Calculations on hole-type charge carriers in AsSeS in P21 with r2SCAN+SOC (remark: The undoped crystal's own electrons and holes change the coefficient by 10 μV/K or more up to 10¹⁸ per cm³ at 900 K, and the second set's often at heavier doping and lower temperature too. Those values hang on the gap, and on giving electrons and holes the same relaxation time. r2SCAN usually makes a gap too narrow. HSE06 gives these bands a gap of 1.90 eV) yield a thermoelectric power (TEP) at 600 K with doping of 1e+18 per cubic centimetre of 660 μV/K, a thermoelectric power (TEP) at 600 K with doping of 1e+19 per cubic centimetre of 462 μV/K, a thermoelectric power (TEP) at 600 K with doping of 1e+20 per cubic centimetre of 271 μV/K and a thermoelectric power (TEP) at 600 K with doping of 1e+21 per cubic centimetre of 104 μV/K.
Calculations on FeEuTeO6 in P-31c with r2SCAN+U (remark: without LO-TO splitting) yield a maximum zone-center phonon frequency (no LO-TO splitting) of 699 cm-1.
Calculations on SrHo2Te3 in P-3m1 with r²SCAN (remark: 4f moments left out) yield a net magnetic moment μ of 0.00 μ_B/atom.
With r²SCAN, we obtain for Y6Si2PSe3 in C2/m an elastic stiffness C46 of -7.6 GPa.
With r²SCAN, we obtain for Mn12Gd in Imm2 a plasma energy of 1.20 eV, a v_F,rms of 1.53 ×10⁵ m/s, a λ × ρ_0 of 56.9 ×10⁻¹⁶ Ω m², a minimum plasma frequency of 0.75 eV, a maximum plasma frequency of 1.64 eV and a product of resistivity and electron mean free path along the most favourable axis of 32.3 ×10⁻¹⁶ Ω m².
With HSE, we obtain for F at the Se position (F_Se) in Be5Te3Se2 in I-4m2 a (+/-) transition level above the valence band of 1.98 eV and a (+/-) transition level below the conduction band of 0.68 eV.
Calculations on GaMg2 in P-62m with r²SCAN (remark: metallic, and in good metals electrons carry most of the heat) yield a B/G of 2.02, a longitudinal speed of sound of 5.05 km/s, a transverse acoustic velocity of 2.76 km/s, an average sound velocity of 3.08 km/s, a Debye temperature T_D of 339 K and a minimal lattice thermal conductivity (k_min) of 0.81 W/(m·K).
With r2SCAN+U, we obtain for V4Cr2O13 in P21/c an energy above the convex hull of 0.0 meV per atom and a density ρ of 3.13 g/cm³.
Calculations on InBa in I4/mmm with r²SCAN yield a lightness (L*) of 74, a redness (a*) of 7, a CIELAB b* (+ yellow, − blue) of 4 and a colour coordinate C* (CIELAB) of 8.
With r2SCAN+rVV10, we obtain for PbBaCs2Sb2 in Pmc21 an energy above the convex hull of 0.0 meV per atom, an energy of cohesion of 2.85 eV atom⁻¹, a density ρ of 5.58 g/cm³ and a formation energy E_f calculated with spin–orbit coupling (SOC) of -0.766 eV atom⁻¹.
With Stillinger-Weber (force field), we obtain for ZnHg4Se4Te in Imm2 (+2% biaxial strain in the (001) plane) a strain-induced change in total energy of 4.172 meV per atom and a ⟨σ_∥⟩ (tension positive) of 1.184 GPa.
Calculations on CuRhLa in P-6m2 with r²SCAN yield a reflectivity (450 nm) of 53 %, a reflectivity (550 nm) of 58 %, a reflectivity (633 nm) of 57 % and a reflectivity (650 nm) of 57 %.